CdTl4P4S (R3m) / GGA-PBEsol / unit cell volume (hexagonal axes) 802.5 Å³ / number of formula units Z 3
Sr2ThLi2S5 (C2/m) / SevenNet-l3i5 (machine-learned potential) / unit cell volume (20 atoms) 469.7 Å³ / volume per atom 23.48 Å³
Sn7Fe5 (I4mm) / r²SCAN / unit cell volume (Z = 2) 473.9 Å³ / volume per atom 19.75 Å³
Rh2IrTi3 (P4/mmm) / MACE-MPA-0 (machine-learned potential) / volume of the conventional unit cell (6 atoms) 89.55 Å³
InCuAuPt (F222) / HISS / cell volume V 256.3 Å³ / number of atoms in the cell 16
NaNCS (R3m) / RPBE / volume of the unit cell (hexagonal axes, Z = 3) 270.2 Å³ / volume per atom 22.51 Å³
YbAs (Fm-3m) / optB86b-vdW / volume of the conventional unit cell (8 atoms) 189.8 Å³ / volume per atom 23.73 Å³
zinc-blende gallium monoarsenide (F-43m) / GGA-PBEsol / volume of the conventional unit cell (8 atoms) 185.3 Å³
PtKIO6 (P312) / r²SCAN / cell volume (Z = 1) 140.0 Å³
BiSbSe3 (R3m) / PET-MAD-S 1.6+D3(BJ) (machine-learned potential) / volume of the unit cell (hexagonal axes, 15 atoms) 418.3 Å³
PbHfMgSrO6 (Pmm2) / SevenNet-0+D3(BJ) (machine-learned potential) / unit cell volume (10 atoms) 148.2 Å³
Cu3KRb4F12 (I4/mmm) / r²SCAN / volume of the conventional unit cell 608.4 Å³ / number of formula units Z 2
Ca2Hf5O12 (P-1) / GGA-PBE / unit cell volume 243.8 Å³ / number of atoms in the cell 19
Zr2N2O (C2/m) / r²SCAN / cell volume (20 atoms) 280.7 Å³
iron(III) oxyfluoride (Pmc21) / r2SCAN+U / volume of the unit cell (12 atoms) 144.2 Å³ / volume per atom 12.02 Å³
Al5In2As5Sb2 (R3m) / LDA / unit cell volume (hexagonal axes) 1072 Å³ / number of formula units Z 3
WSiC2 (P63mc) / SCAN / cell volume V (Z = 2) 92.33 Å³
ScInSe3 (F222) / r2SCAN+rVV10 / unit cell volume (Z = 16) 1993 Å³
Cd2Cl3Br (P3m1) / PBE+D3(BJ) / cell volume 156.2 Å³ / number of atoms in the cell 6 / volume per atom 26.03 Å³
GaAuZr6 (Pm-3) / BLYP / unit cell volume (Z = 1) 174.4 Å³
PaTl5S4 (C2/m) / r2SCAN+rVV10 / unit-cell volume 568.0 Å³ / number of atoms in the cell 20
Nb6C5 (P3112) / r²SCAN / unit cell volume (33 atoms) 403.9 Å³
Cs4Np3O10 (I4/mmm) / r2SCAN+U / unit cell volume 631.7 Å³ / number of atoms in the cell 34
Zn4Rh6SrBa (P6/mmm) / r2SCAN+SOC / unit-cell volume 213.0 Å³ / number of atoms in the cell 12 / volume per atom 17.75 Å³
InAg5Ca (I-4m2) / r²SCAN / cell volume V 282.5 Å³ / number of atoms in the cell 14
Au2Ti (P6/mmm) / r²SCAN / unit-cell volume (3 atoms) 50.97 Å³
Ca4SrBaP2As2 (I4mm) / r²SCAN / unit-cell volume 708.6 Å³ / number of atoms in the cell 20
Sn3CdRh2 (Fmmm) / HSE06 / volume of the unit cell 503.3 Å³ / number of atoms in the cell 24 / volume per atom 20.97 Å³
LaF2I (R-3m) / CHGNet 0.3.0+D3(BJ) (machine-learned potential) / volume of the unit cell (hexagonal axes, Z = 6) 541.5 Å³
BiMg2 (P-6m2) / LDA / unit cell volume (Z = 1) 75.67 Å³
Sn2NiHf6 (P-62m) / r²SCAN / conventional cell volume 185.6 Å³ / number of formula units Z 1 / volume per atom 20.62 Å³
Zn2MgSe3 (Cmc21) / r2SCAN+rVV10 / unit-cell volume 567.1 Å³ / number of formula units Z 4